La2Ni4As3P (P-4m2); r²SCAN; states at the Fermi level per eV per atom of its element (La 5d) 0.27; states at the Fermi level per eV per atom of its element (La 4f) 0.073; states at the Fermi level per eV per atom of its element (Ni 3d) 0.52; states at the Fermi level per eV per atom of its element (As 4s) 0.020; states at the Fermi level per eV per atom of its element (As 4p) 0.26; states at the Fermi level per eV per atom of its element (P 3p) 0.19
Rb2NaLaBr6 (P2_1/c); r²SCAN with spin–orbit coupling; valence spin splitting 0.00 meV; valence spin splitting coefficient α 0.00 eV Å; conduction spin splitting 0.00 meV; conduction spin splitting coefficient α 0.00 eV Å
HfW24O50 (P3), temperature: 300, grain: 50; Boltzmann equation in PET-MAD, on a structure that the potential relaxed and DFT didn't; mean lattice thermal conductivity at 300 K by the Boltzmann equation in a learned potential 14.38 W/(m K); lattice thermal conductivity in its best direction at 300 K by the Boltzmann equation in a learned potential 17.16 W/(m K); lattice thermal conductivity in its worst direction at 300 K by the Boltzmann equation in a learned potential 13.00 W/(m K); ratio of the best direction's lattice thermal conductivity to the worst's at 300 K by the Boltzmann equation in a learned potential 1.32; mean lattice thermal conductivity with one isotope of each element at 300 K by the Boltzmann equation in a learned potential 14.49 W/(m K); mean width of the phonons, as a share of their frequency, at 300 K by the Boltzmann equation in a learned potential 0.62 %
RbAg2VO4 (I-42m); r²SCAN; electrons per atom (filled shells, Rb 4p) 6.0; band centre from the valence band top (filled shells, Rb 4p) -10.02 eV; electrons per atom (filled shells, Ag 4d) 9.9; band centre from the valence band top (filled shells, Ag 4d) -2.39 eV; electrons per atom (filled shells, V 3d) 3.0; band centre from the valence band top (filled shells, V 3d) -4.20 eV